compound & space group & theory & unit cell volume [Å³] & number of formula units Z \\
\hline
Hf2SSe3 & P3m1 & rev-vdW-DF2 & 144.7 & 1 \\